When sulvanite Cu3TaTe4 (temperature: 300) is calculated with r2SCAN, the lattice thermal conductivity along the most conductive direction at 300 K (BTE, r2SCAN) is 4.42 W m⁻¹ K⁻¹, the directionally averaged lattice thermal conductivity κl at 300 K for a monoisotopic composition (Peierls–Boltzmann equation, r2SCAN) is 4.48 W m⁻¹ K⁻¹, the four-phonon scattering rate of heat-carrying phonons normalized to their total rate at 300 K (Boltzmann equation, r2SCAN functional) is 8.4 %, the phonon MFP at 50% of cumulative κL at 300 K from the Boltzmann transport equation with r2SCAN is 69.7 nm, the lattice thermal conductivity κa at 300 K from r2SCAN BTE calculations is 4.42 W m⁻¹ K⁻¹ and the b-axis κl at T = 300 K obtained by solving the BTE with the r²SCAN functional is 4.42 W m⁻¹ K⁻¹. When rhombohedral In2 Te6 Zn3 [R3, no. 146] is calculated with r²SCAN+rVV10, the lattice thermal conductivity along the most conductive direction at 300 K (BTE, r2SCAN) is 3.39 W m⁻¹ K⁻¹.